DFT-HSE06 predicts that KLaTl2I6 (R3, No. 146) has a heat of formation of -1.40 eV atom⁻¹.
DFT-r2SCAN predicts that MgTi2O4 (Fd-3m) (no spin) has a heat of formation of -3.08 eV atom⁻¹.
DFT (LDA) predicts that Ta5WN6 (P-6, No. 174) (remark: doubtful: it includes the strain energy of another functional's geometry) has a heat of formation of -1.41 eV atom⁻¹.
HSEsol gives Mg26SnSe27 (Fm-3m, No. 225) a heat of formation of -1.39 eV atom⁻¹.
DFT-r2SCAN predicts that Ba4Ag3Si20 (Pm-3n, No. 223) has a heat of formation of -0.22 eV atom⁻¹.
DFT-r2SCAN gives Ba2Zn5Si3 (P4mm, No. 99) a heat of formation of -0.32 eV atom⁻¹.
mBEEF gives La2Ag2ZnCd (P-3m1, No. 164) (remark: doubtful: it includes the strain energy of another functional's geometry) a heat of formation of -0.39 eV atom⁻¹.
DFT-r2SCAN predicts that TiIrAl3 (Pm-3m, No. 221) has a heat of formation of -0.70 eV atom⁻¹.